Computed values

Compound; Symmetry; System; Functional; Remark; Result
SnIn4Mg; No. 187; -; DFT (r2SCAN); -; "cohesive energy 2.40 eV/atom; states at Fermi level 0.44 per eV per atom; unenhanced Sommerfeld coefficient 6.30 mJ/(mol K²); density 6.53 g/cm³; formation energy with spin-orbit coupling 0.030 eV/atom"
ordered Mg0.5Cd0.5Se; No. 115; -; r2SCAN+rVV10; -; "isochoric heat capacity (50 K) 18.0 J/(mol K); isochoric heat capacity (100 K) 32.6 J/(mol K); isochoric heat capacity (200 K) 43.8 J/(mol K); isochoric heat capacity (298 K) 47.0 J/(mol K); isochoric heat capacity (600 K) 49.2 J/(mol K); isochoric heat capacity (1000 K) 49.6 J/(mol K)"
D022 VNi3; I4/mmm; -; DFT (r2SCAN); -; "vibrational entropy (50 K) 3.6 J/(mol K); vibrational entropy (100 K) 23.6 J/(mol K); vibrational entropy (200 K) 70.4 J/(mol K); vibrational entropy (298 K) 104.8 J/(mol K); vibrational entropy (600 K) 171.6 J/(mol K); vibrational entropy (1000 K) 221.6 J/(mol K)"
TiMn2Na3Se6; No. 12; -; DFT (r2SCAN); -; "energy above hull 5 meV/atom; cohesive energy 3.63 eV/atom; states at Fermi level 0.31 per eV per atom; unenhanced Sommerfeld coefficient 8.8 mJ/(mol K²); density 4.48 g/cm³"
Sn3Ni2Y3; No. 63; -; DFT (r2SCAN); -; "energy above hull 2 meV/atom; cohesive energy 4.67 eV/atom; states at Fermi level 0.37 per eV per atom; unenhanced Sommerfeld coefficient 7.04 mJ/(mol K²); density 6.96 g/cm³; formation energy with spin-orbit coupling -0.743 eV/atom"
Nd3Co13B2; P6/mmm; -; DFT (r2SCAN); -; "energy above hull 66 meV/atom; states at Fermi level 0.89 per eV per atom; unenhanced Sommerfeld coefficient 37.6 mJ/(mol K²); density 8.48 g/cm³; net moment without 4f moments 17.17 μB per formula unit"
Ta4Mo; I4/mmm; -; PBEsol+DMFT; -; electronic heat capacity coefficient γ 13.630 mJ/(mol K²)
Ni8SiGe7; R3; -; PBEsol+DMFT; -; electronic heat capacity coefficient γ 7.46 mJ/(mol K²)
FeLa3C3(001) slab; No. 63; 8.2 Å slab; PBEsol+DMFT; -; electronic heat capacity coefficient γ 24.808 mJ/(mol K²)
Zr3VS8; R-3m; sheet, 2 layers; PBEsol+DMFT; -; electronic heat capacity coefficient γ 44.82 mJ/(mol K²)
AgAuNiSn; P3m1; -; PBEsol+DMFT; -; electronic heat capacity coefficient γ 4.100 mJ/(mol K²)
La4Ge2C; No. 64; -; DFT (r2SCAN); -; "energy above hull 91 meV/atom; cohesive energy 5.10 eV/atom; states at Fermi level 0.08 per eV per atom; unenhanced Sommerfeld coefficient 1.26 mJ/(mol K²); density 5.84 g/cm³"
BaMgHgBi2; P3m1; -; r2SCAN+rVV10; -; "energy above hull 63 meV/atom; cohesive energy 2.57 eV/atom; states at Fermi level 0.05 per eV per atom; unenhanced Sommerfeld coefficient 0.55 mJ/(mol K²); density 7.65 g/cm³; formation energy with spin-orbit coupling -0.595 eV/atom"
Ca2PI; No. 166; -; DFT (PBEsol); -; entropy at 298.15 K 144.20 J/(mol K)
Ga3Au4Ag2; No. 64; -; DFT (r2SCAN); -; "energy above hull 58 meV/atom; cohesive energy 3.21 eV/atom; states at Fermi level 0.32 per eV per atom; unenhanced Sommerfeld coefficient 6.84 mJ/(mol K²); density 12.34 g/cm³; formation energy with spin-orbit coupling -0.122 eV/atom"
SnBaS3; No. 62; -; r2SCAN+rVV10; -; "isochoric heat capacity (50 K) 35.0 J/(mol K); isochoric heat capacity (100 K) 74.0 J/(mol K); isochoric heat capacity (200 K) 106.5 J/(mol K); isochoric heat capacity (298 K) 116.0 J/(mol K); isochoric heat capacity (600 K) 122.5 J/(mol K); isochoric heat capacity (1000 K) 124.0 J/(mol K)"
iron monoaluminide (FeAl); No. 74; -; PBEsol+DMFT; -; electronic heat capacity coefficient γ 24.30 mJ/(mol K²)
HfEuP2; No. 166; -; DFT (r2SCAN); -; "energy above hull 0.0 meV/atom; cohesive energy 5.35 eV/atom; states at Fermi level 0.48 per eV per atom; unenhanced Sommerfeld coefficient 4.48 mJ/(mol K²); density 7.63 g/cm³; formation energy with spin-orbit coupling -1.526 eV/atom"
HoCuSb2; P4/nmm; -; DFT (r2SCAN); 4f levels left out; "energy above hull 3 meV/atom; states at Fermi level 0.30 per eV per atom; unenhanced Sommerfeld coefficient 2.80 mJ/(mol K²); density 8.71 g/cm³; formation energy with spin-orbit coupling -0.681 eV/atom"
Al6NbZr; No. 65; -; PBEsol+DMFT; -; electronic heat capacity coefficient γ 5.128 mJ/(mol K²)
Sn4AgCo; No. 123; using the CoCuSn4 cell parameters; PBEsol+DMFT; -; electronic heat capacity coefficient γ 6.792 mJ/(mol K²)
Ni4Pt5Co; No. 123; -; PBEsol+DMFT; -; electronic heat capacity coefficient γ 83.82 mJ/(mol K²)
In3Ir2Sr3; No. 12; -; DFT (r2SCAN); -; "energy above hull 53 meV/atom; cohesive energy 3.82 eV/atom; states at Fermi level 0.42 per eV per atom; unenhanced Sommerfeld coefficient 7.92 mJ/(mol K²); density 7.26 g/cm³; formation energy with spin-orbit coupling -0.459 eV/atom"
Co15La2Li2; No. 166; -; PBEsol+DMFT at 600 K with a fixed double counting; -; "magnetic ions' share of the states at the poorer edge of the gap by DMFT, taken as 0 if there is no gap or a wide band sets it 0.00 %; electronic heat capacity coefficient by DMFT 331 mJ/(mol K²)"
HfZrB4; P6/mmm; -; DFT (r2SCAN); -; "lowest optical phonon at the zone centre (negative if imaginary) 183.3 cm⁻¹; mean linear thermal expansion coefficient at 300 K 4.844 10⁻⁶/K; thermal expansion coefficient across the c axis at 300 K 4.205 10⁻⁶/K; thermal expansion coefficient along the c axis at 300 K 6.121 10⁻⁶/K; mean Grüneisen parameter at 300 K 1.383; heat capacity at constant pressure at 300 K 96.78 J/(mol K)"
Ga3LaO6; No. 15; -; PET-MAD, harmonic, at constant volume, on a structure that the potential relaxed and DFT didn't; -; harmonic heat capacity at 298 K by a learned potential 192 J/(mol K)
PtTi2Se2Te4; P-6m2; on the lattice of PtMo2Se2Te4; PBEsol+DMFT; -; electronic heat capacity coefficient γ 19.665 mJ/(mol K²)
PdPt2Te6; P-31m; -; r2SCAN+rVV10; -; "energy above hull 0.0 meV/atom; cohesive energy 3.93 eV/atom; states at Fermi level 0.39 per eV per atom; unenhanced Sommerfeld coefficient 8.28 mJ/(mol K²); density 9.38 g/cm³; formation energy with spin-orbit coupling -0.382 eV/atom"
AuNb3Ta2; No. 123; -; DFT (r2SCAN); -; "energy above hull 66 meV/atom; cohesive energy 6.48 eV/atom; states at Fermi level 0.95 per eV per atom; unenhanced Sommerfeld coefficient 13.50 mJ/(mol K²); density 12.93 g/cm³; formation energy with spin-orbit coupling -0.054 eV/atom"
TaVIrPt; Pmmm; -; DFT (r2SCAN); -; "energy above hull 25 meV/atom; cohesive energy 7.03 eV/atom; states at Fermi level 0.51 per eV per atom; unenhanced Sommerfeld coefficient 4.76 mJ/(mol K²); density 17.09 g/cm³; formation energy with spin-orbit coupling -0.670 eV/atom"
Os2CeB2; No. 70; -; DFT (r2SCAN); -; "energy above hull 0.0 meV/atom; cohesive energy 7.05 eV/atom; states at Fermi level 0.89 per eV per atom; unenhanced Sommerfeld coefficient 10.50 mJ/(mol K²); density 12.07 g/cm³; formation energy with spin-orbit coupling -0.527 eV/atom"
SrCaMgAsP; Cmc21; -; DFT (r2SCAN); -; "lowest optical phonon at the zone centre (negative if imaginary) 80.99 cm⁻¹; mean linear thermal expansion coefficient at 300 K 13.34 10⁻⁶/K; mean Grüneisen parameter at 300 K 1.201; heat capacity at constant pressure at 300 K 117.80 J/(mol K); entropy at 298.15 K 160.80 J/(mol K)"